We ran r2SCAN+rVV10 on trigonal Ta<sub>2</sub>C (10-10)/tetragonal Nb<sub>4</sub>O<sub>5</sub> (101) and found that its work of separation W<sub>sep</sub> is 3.79 J m⁻², its shortest film–substrate distance is 2.06 Å and its Φ(Ta<sub>2</sub>C) − Φ(Nb<sub>4</sub>O<sub>5</sub>) is 0.57 eV.

When tetragonal Pt<sub>2</sub>Si (100)/orthorhombic Ag<sub>3</sub>Sn (100) is calculated with r2SCAN+rVV10, the work of separation W<sub>sep</sub> is 2.33 J m⁻², the shortest film–substrate distance is 2.67 Å and the Φ(Pt<sub>2</sub>Si) − Φ(Ag<sub>3</sub>Sn) is 0.66 eV.

We ran r2SCAN+rVV10 on tetragonal Zr<sub>2</sub>Si (001)/fcc Cu (100), fit 3 and found that its work of separation W<sub>sep</sub> is 3.41 J m⁻², its shortest film–substrate distance is 2.62 Å and its Φ(Zr<sub>2</sub>Si) − Φ(Cu) is -0.359 eV.

We ran r2SCAN+rVV10 on hexagonal MgTe (10-10)/cubic BaF<sub>2</sub> (111) and found that its work of separation W<sub>sep</sub> is 0.798 J m⁻², its shortest film–substrate distance is 1.90 Å and its potential step due to the interface dipole is 1.43 eV.

We ran r2SCAN+rVV10 on body-centered cubic Mo (110)/cubic CuI (110) (remark: this method failed a lab check: work of separation) and found that its work of separation W<sub>sep</sub> is 1.56 J m⁻².

We ran r2SCAN+rVV10 on Pd (111)/Co2Si-structured Ni<sub>2</sub>Si (210) (remark: this method failed its lab check) and found that its work of separation W<sub>sep</sub> is 3.97 J m⁻², its W<sub>ad</sub> (capped at 2γ_metal) is 3.78 J m⁻² and its wetting angle θ is 0 degrees.

When P21212 Pd7Se4(100) on P6/mmm YSi2(10-11) is calculated with r2SCAN+rVV10, the work of separation W<sub>sep</sub> is 2.63 J m⁻², the shortest film–substrate distance is 2.31 Å and the Φ(Pd<sub>7</sub>Se<sub>4</sub>) − Φ(YSi<sub>2</sub>) is 0.765 eV.

We ran r2SCAN+rVV10 on hexagonal Pt<sub>2</sub>B (0001)/orthorhombic Ti<sub>9</sub>Se<sub>2</sub> (010) and found that its work of separation W<sub>sep</sub> is 3.03 J m⁻², its shortest film–substrate distance is 2.62 Å and its Φ(Pt<sub>2</sub>B) − Φ(Ti<sub>9</sub>Se<sub>2</sub>) is 1.38 eV.

When face-centered cubic Ag (110)/tetragonal SrS<sub>2</sub> (100), fit 3 is calculated with r2SCAN+rVV10 (remark: this method failed a lab check: work of separation), the work of separation W<sub>sep</sub> is 0.986 J m⁻².

When tetragonal TaAs (001)/cubic TaC (100) is calculated with r2SCAN+rVV10, the work of separation W<sub>sep</sub> is 1.43 J m⁻², the shortest film–substrate distance is 2.28 Å and the Φ(TaAs) − Φ(TaC) is 0.856 eV.

When cubic CeO<sub>2</sub> (111)/tetragonal CsN<sub>3</sub> (100) is calculated with r2SCAN+rVV10, the work of separation W<sub>sep</sub> is 0.41 J m⁻², the shortest film–substrate distance is 2.73 Å and the potential step due to the interface dipole is 0.90 eV.

We ran r2SCAN+rVV10 on CaFe2O4-type SrY<sub>2</sub>O<sub>4</sub> (001)/cubic RbH (110) and found that its work of separation W<sub>sep</sub> is 0.671 J m⁻², its shortest film–substrate distance is 2.27 Å and its potential step due to the interface dipole is 1.26 eV.

We ran r2SCAN+rVV10 on rhombohedral Ni<sub>3</sub>S<sub>2</sub> (21-31)/C54 RuAl<sub>2</sub> (001) (remark: this method failed a lab check: work of separation) and found that its work of separation W<sub>sep</sub> is 1.80 J m⁻².

We ran r2SCAN+rVV10 on W (110)/anti-rutile-structured Ti<sub>2</sub>N (101) and found that its work of separation W<sub>sep</sub> is 3.78 J m⁻², its W<sub>ad</sub> (capped at 2γ_metal) is 3.78 J m⁻², its wetting angle θ is 92 degrees and its interfacial spacing d is 2.08 Å.

We ran r2SCAN+rVV10 on hexagonal WN (0001)/tetragonal PdHg (110) and found that its work of separation W<sub>sep</sub> is 3.40 J m⁻², its shortest film–substrate distance is 2.59 Å and its Φ(WN) − Φ(PdHg) is 0.73 eV.

We ran r2SCAN+rVV10 on Nb (110)/fluorite-structured ThO<sub>2</sub> (111) (remark: this method failed a lab check: a work of adhesion's change between two substrates) and found that its work of separation W<sub>sep</sub> is 1.52 J m⁻², its W<sub>ad</sub> (capped at 2γ_metal) is 1.52 J m⁻² and its wetting angle θ is 113 degrees.